Crystal	Space group	Theory	Result
VWC	Pmn21	PBE	conventional cell volume 70.61 Å³; number of atoms in the cell 6
fluorite CdF2	Fm-3m	PBE	unit cell volume 165.4 Å³; number of atoms in the cell 12
β-Ge3N4	P63/m	SevenNet-0 (machine-learned potential)	volume of the conventional unit cell (14 atoms) 178.0 Å³
Hf2Mo2CN3	P4/mmm	r²SCAN-L	cell volume (Z = 1) 88.13 Å³
Cu3Pt	C2/m, no. 12	EAM (force field)	cell volume (8 atoms) 94.72 Å³
ZnAuY4	P4/mmm, no. 123	r2SCAN	cell volume V 161.3 Å³; number of atoms in the cell 6
Sm3Fe9Ge9Si	Cm	PBE	cell volume (44 atoms) 680.2 Å³
RhWTi2	P4/mmm, no. 123	PET-OMat-S (machine-learned potential)	unit-cell volume (4 atoms) 61.83 Å³; volume per atom 15.46 Å³
Ag2F	P-3m1, no. 164	LDA	unit-cell volume (3 atoms) 41.08 Å³
Pb4SrSe5	Immm, no. 71	MACE-MPA-0 (machine-learned potential)	cell volume V (Z = 2) 609.2 Å³; volume per atom 30.46 Å³
Pb2BiTaO6	I4/m	LDA	unit cell volume (20 atoms) 289.6 Å³
BeAuF5	C2/c	r²SCAN+rVV10	cell volume V (28 atoms) 329.0 Å³
RbBrF	I4/mmm	SevenNet-0 (machine-learned potential)	volume of the unit cell 344.1 Å³; number of formula units Z 4
Tb3Fe5O12	Ia-3d	vdW-DF3-opt2	cell volume V 1877 Å³; number of atoms in the cell 160
NaRhTe2	P-3m1	PET-MAD-S 1.6 (machine-learned potential)	unit cell volume (4 atoms) 99.24 Å³; volume per atom 24.81 Å³
In4CoRu3La2	P-4m2, no. 115	PBEsol	volume of the conventional unit cell 214.4 Å³; number of atoms in the cell 10
Bi2Ba2O5	P2_1/c, no. 14	CHGNet 0.3.0 (machine-learned potential)	unit cell volume 368.5 Å³; number of atoms in the cell 18; volume per atom 20.47 Å³
Cu2Ge5Te4Se8	I-4, no. 82	r2SCAN	volume of the unit cell (38 atoms) 1051 Å³
Zn4SiN4	P31m, no. 157	r2SCAN	unit-cell volume 310.8 Å³; number of formula units Z 3
Mn2SbF7	Cm, no. 8	r²SCAN+rVV10	unit-cell volume (20 atoms) 255.4 Å³
In6KSbAs4Te2	P-4m2, no. 115	r2SCAN	cell volume 445.2 Å³; number of formula units Z 1; volume per atom 31.80 Å³
Pb2Ca7Ge7F48	R3, no. 146	r2SCAN	conventional cell volume (hexagonal axes) 2982 Å³; number of atoms in the cell 192
InFe3O6	R3	PBEsol	volume of the unit cell (hexagonal axes) 313.2 Å³; number of formula units Z 3
NiHf2O6	P-1	r²SCAN+U	unit cell volume (Z = 4) 394.6 Å³; volume per atom 10.96 Å³
AuNaF4	I4/mcm, no. 140	PBEsol	unit-cell volume (Z = 4) 330.9 Å³
Ga3BN3P	Cm, no. 8	BEEF-vdW	unit-cell volume 196.8 Å³; number of atoms in the cell 16
TaFeBa2O6	P4/mmm, no. 123	LAK	unit cell volume (10 atoms) 138.4 Å³; volume per atom 13.84 Å³
Zr3Ga	P63/mmc	LDA	conventional cell volume 155.1 Å³; number of formula units Z 2
H5AsP2O10	P-1, no. 2	MACE-MPA-0+D3(BJ) (machine-learned potential)	unit-cell volume (18 atoms) 178.6 Å³
Hf2InN	P63/mmc	r2SCAN	conventional cell volume 133.6 Å³; number of atoms in the cell 8
Sc4InN5	I4/m	MACE-MPA-0 (machine-learned potential)	conventional cell volume 234.0 Å³; number of formula units Z 2
ZrHfSi2O8	P2, no. 3	PBE	volume of the conventional unit cell 137.8 Å³; number of formula units Z 1